[r2SCAN] AlGaIrNi (P4mm, tetragonal): ωp = 4.96 eV, Fermi-surface rms average of vF = 5.85 ×10⁵ m/s, ρλ = 12.3 ×10⁻¹⁶ Ω m², minimum plasma frequency = 4.93 eV, Drude plasma energy (maximum over directions) = 5.03 eV, best-axis ρλ = 10.6 ×10⁻¹⁶ Ω m²
[r2SCAN] AlGa5 (I4/mcm, tetragonal): ωp = 8.13 eV, Fermi-surface rms average of vF = 10.9 ×10⁵ m/s, ρλ = 8.72 ×10⁻¹⁶ Ω m², minimum plasma frequency = 7.43 eV, Drude plasma energy (maximum over directions) = 9.39 eV, best-axis ρλ = 7.10 ×10⁻¹⁶ Ω m²
[r2SCAN] CuFe2La5 (I4/mcm, tetragonal): ωp = 1.93 eV, Fermi-surface rms average of vF = 2.13 ×10⁵ m/s, ρλ = 30.3 ×10⁻¹⁶ Ω m², minimum plasma frequency = 1.86 eV, Drude plasma energy (maximum over directions) = 2.07 eV, best-axis ρλ = 27.8 ×10⁻¹⁶ Ω m²
[r2SCAN] Ga2NiSc (Cmcm, orthorhombic): ωp = 4.13 eV, Fermi-surface rms average of vF = 5.12 ×10⁵ m/s, ρλ = 15.6 ×10⁻¹⁶ Ω m², minimum plasma frequency = 3.37 eV, Drude plasma energy (maximum over directions) = 4.90 eV, best-axis ρλ = 11.1 ×10⁻¹⁶ Ω m²
[r2SCAN] CoCuHfSc (F-43m, cubic): ωp = 4.59 eV, Fermi-surface rms average of vF = 5.00 ×10⁵ m/s, ρλ = 12.1 ×10⁻¹⁶ Ω m², transport spin polarisation = 42 %
[r2SCAN] Sc5Ni2Si (I4/mcm): ωp = 2.04 eV, Fermi-surface rms average of vF = 1.75 ×10⁵ m/s, ρλ = 22.9 ×10⁻¹⁶ Ω m², minimum plasma frequency = 1.84 eV, Drude plasma energy (maximum over directions) = 2.38 eV, best-axis ρλ = 18.8 ×10⁻¹⁶ Ω m²
[r2SCAN] BaNi3As2 (C2/m): ωp = 2.82 eV, Fermi-surface rms average of vF = 2.58 ×10⁵ m/s, ρλ = 17.4 ×10⁻¹⁶ Ω m², minimum plasma frequency = 1.70 eV, Drude plasma energy (maximum over directions) = 3.70 eV, best-axis ρλ = 11.2 ×10⁻¹⁶ Ω m²
[r2SCAN] Mg7Pd4Sr3 (C2/m, monoclinic): ωp = 4.04 eV, Fermi-surface rms average of vF = 5.77 ×10⁵ m/s, ρλ = 18.6 ×10⁻¹⁶ Ω m², minimum plasma frequency = 3.59 eV, Drude plasma energy (maximum over directions) = 4.48 eV, best-axis ρλ = 15.7 ×10⁻¹⁶ Ω m²
[r2SCAN] Cu3GeS3Se (Cm, monoclinic): ωp = 2.88 eV, Fermi-surface rms average of vF = 3.14 ×10⁵ m/s, ρλ = 20.6 ×10⁻¹⁶ Ω m², minimum plasma frequency = 2.75 eV, Drude plasma energy (maximum over directions) = 3.06 eV, best-axis ρλ = 17.9 ×10⁻¹⁶ Ω m²
[r2SCAN] AlCrIrTi (F-43m, cubic): ωp = 1.40 eV, Fermi-surface rms average of vF = 1.21 ×10⁵ m/s, ρλ = 32.8 ×10⁻¹⁶ Ω m², transport spin polarisation = -100 %
[r²SCAN+rVV10] AgBr4I2 (P1, triclinic): ωp = 1.99 eV, Fermi-surface rms average of vF = 4.30 ×10⁵ m/s, ρλ = 55.3 ×10⁻¹⁶ Ω m², minimum plasma frequency = 0.37 eV, Drude plasma energy (maximum over directions) = 3.20 eV, best-axis ρλ = 21.8 ×10⁻¹⁶ Ω m²
[r2SCAN] B6LiNb2 (P6/mmm, hexagonal): ωp = 4.73 eV, Fermi-surface rms average of vF = 5.96 ×10⁵ m/s, ρλ = 14.1 ×10⁻¹⁶ Ω m², minimum plasma frequency = 3.99 eV, Drude plasma energy (maximum over directions) = 5.06 eV, best-axis ρλ = 12.8 ×10⁻¹⁶ Ω m²
[r2SCAN] Ga5Ni4Rh (P4/mmm, tetragonal): ωp = 5.76 eV, Fermi-surface rms average of vF = 6.38 ×10⁵ m/s, ρλ = 9.73 ×10⁻¹⁶ Ω m², minimum plasma frequency = 5.22 eV, Drude plasma energy (maximum over directions) = 6.01 eV, best-axis ρλ = 9.01 ×10⁻¹⁶ Ω m²
[r2SCAN] CaCu2LaSi2 (P-3m1, trigonal): ωp = 3.63 eV, Fermi-surface rms average of vF = 5.66 ×10⁵ m/s, ρλ = 22.9 ×10⁻¹⁶ Ω m², minimum plasma frequency = 1.15 eV, Drude plasma energy (maximum over directions) = 4.37 eV, best-axis ρλ = 16.1 ×10⁻¹⁶ Ω m²
[r2SCAN] Au3Ta (Pmmn, orthorhombic): ωp = 3.27 eV, Fermi-surface rms average of vF = 4.71 ×10⁵ m/s, ρλ = 22.8 ×10⁻¹⁶ Ω m², minimum plasma frequency = 2.66 eV, Drude plasma energy (maximum over directions) = 3.92 eV, best-axis ρλ = 17.3 ×10⁻¹⁶ Ω m²
[r2SCAN] CaGe2LaPd5 (P4/mmm, tetragonal): ωp = 4.02 eV, Fermi-surface rms average of vF = 5.43 ×10⁵ m/s, ρλ = 17.7 ×10⁻¹⁶ Ω m², minimum plasma frequency = 3.56 eV, Drude plasma energy (maximum over directions) = 4.23 eV, best-axis ρλ = 15.6 ×10⁻¹⁶ Ω m²
[r2SCAN] PtZnZr (Pnma, orthorhombic): ωp = 3.72 eV, Fermi-surface rms average of vF = 4.21 ×10⁵ m/s, ρλ = 16.0 ×10⁻¹⁶ Ω m², minimum plasma frequency = 2.90 eV, Drude plasma energy (maximum over directions) = 4.18 eV, best-axis ρλ = 12.7 ×10⁻¹⁶ Ω m²
[r2SCAN] B2 PbS: ωp = 1.69 eV, Fermi-surface rms average of vF = 3.62 ×10⁵ m/s, ρλ = 71.9 ×10⁻¹⁶ Ω m²
[r2SCAN] HfCo2Zn (P4/mmm): ωp = 1.54 eV, Fermi-surface rms average of vF = 4.14 ×10⁵ m/s, ρλ = 91.3 ×10⁻¹⁶ Ω m², minimum plasma frequency = 1.43 eV, Drude plasma energy (maximum over directions) = 1.60 eV, best-axis ρλ = 89.1 ×10⁻¹⁶ Ω m²
[r²SCAN+rVV10] NbTe3Zr (C2/m, monoclinic): ωp = 1.86 eV, Fermi-surface rms average of vF = 3.55 ×10⁵ m/s, ρλ = 53.3 ×10⁻¹⁶ Ω m², minimum plasma frequency = 0.92 eV, Drude plasma energy (maximum over directions) = 2.79 eV, best-axis ρλ = 24.6 ×10⁻¹⁶ Ω m²
[r2SCAN] Cu2FePt8 (C2/m, monoclinic): ωp = 2.48 eV, Fermi-surface rms average of vF = 2.09 ×10⁵ m/s, ρλ = 19.2 ×10⁻¹⁶ Ω m², minimum plasma frequency = 2.44 eV, Drude plasma energy (maximum over directions) = 2.53 eV, best-axis ρλ = 17.0 ×10⁻¹⁶ Ω m²
[r²SCAN+U] Ag2CrF6 (P-1): ωp = 0.22 eV, Fermi-surface rms average of vF = 0.76 ×10⁵ m/s, ρλ = 870 ×10⁻¹⁶ Ω m², minimum plasma frequency = 0.12 eV, Drude plasma energy (maximum over directions) = 0.31 eV, best-axis ρλ = 466 ×10⁻¹⁶ Ω m²
[r2SCAN] IrRu4Sc5 (P4/mmm, tetragonal): ωp = 6.43 eV, Fermi-surface rms average of vF = 6.52 ×10⁵ m/s, ρλ = 8.48 ×10⁻¹⁶ Ω m², minimum plasma frequency = 5.96 eV, Drude plasma energy (maximum over directions) = 6.65 eV, best-axis ρλ = 7.87 ×10⁻¹⁶ Ω m²
[r2SCAN] TmNiAl4 (Cmcm): ωp = 4.47 eV, Fermi-surface rms average of vF = 6.22 ×10⁵ m/s, ρλ = 16.5 ×10⁻¹⁶ Ω m², minimum plasma frequency = 2.83 eV, Drude plasma energy (maximum over directions) = 5.34 eV, best-axis ρλ = 12.0 ×10⁻¹⁶ Ω m²
[r2SCAN] CuAuZn4 (C2/m): ωp = 8.42 eV, Fermi-surface rms average of vF = 13.2 ×10⁵ m/s, ρλ = 9.45 ×10⁻¹⁶ Ω m², minimum plasma frequency = 7.99 eV, Drude plasma energy (maximum over directions) = 8.90 eV, best-axis ρλ = 8.56 ×10⁻¹⁶ Ω m²
[r2SCAN] AuPtScY (F-43m, cubic): ωp = 5.94 eV, Fermi-surface rms average of vF = 6.44 ×10⁵ m/s, ρλ = 9.32 ×10⁻¹⁶ Ω m²
[r²SCAN+rVV10] Bi11Sb (Cm, monoclinic): ωp = 1.84 eV, Fermi-surface rms average of vF = 7.71 ×10⁵ m/s, ρλ = 117 ×10⁻¹⁶ Ω m², minimum plasma frequency = 1.79 eV, Drude plasma energy (maximum over directions) = 1.89 eV, best-axis ρλ = 115 ×10⁻¹⁶ Ω m²
[r2SCAN] Ga2Ni8Si (C2/m, monoclinic): ωp = 4.38 eV, Fermi-surface rms average of vF = 3.21 ×10⁵ m/s, ρλ = 9.19 ×10⁻¹⁶ Ω m², minimum plasma frequency = 3.97 eV, Drude plasma energy (maximum over directions) = 4.80 eV, best-axis ρλ = 8.05 ×10⁻¹⁶ Ω m²
[r²SCAN+rVV10] La6As3P2O (C2/m): ωp = 2.78 eV, Fermi-surface rms average of vF = 6.16 ×10⁵ m/s, ρλ = 39.6 ×10⁻¹⁶ Ω m², minimum plasma frequency = 2.59 eV, Drude plasma energy (maximum over directions) = 2.90 eV, best-axis ρλ = 35.7 ×10⁻¹⁶ Ω m²
[r2SCAN] Au6BaIn4 (P-6, hexagonal): ωp = 4.74 eV, Fermi-surface rms average of vF = 6.56 ×10⁵ m/s, ρλ = 15.8 ×10⁻¹⁶ Ω m², minimum plasma frequency = 4.43 eV, Drude plasma energy (maximum over directions) = 5.30 eV, best-axis ρλ = 13.4 ×10⁻¹⁶ Ω m²
[r2SCAN] Hf2Ni2Sn (Cmmm, orthorhombic): ωp = 4.51 eV, Fermi-surface rms average of vF = 5.26 ×10⁵ m/s, ρλ = 13.3 ×10⁻¹⁶ Ω m², minimum plasma frequency = 2.62 eV, Drude plasma energy (maximum over directions) = 6.14 eV, best-axis ρλ = 7.67 ×10⁻¹⁶ Ω m²
[r2SCAN] ordered In0.2Ga0.8 (Fmmm, orthorhombic): ωp = 10.54 eV, Fermi-surface rms average of vF = 15.3 ×10⁵ m/s, ρλ = 7.12 ×10⁻¹⁶ Ω m², minimum plasma frequency = 10.20 eV, Drude plasma energy (maximum over directions) = 10.74 eV, best-axis ρλ = 6.79 ×10⁻¹⁶ Ω m²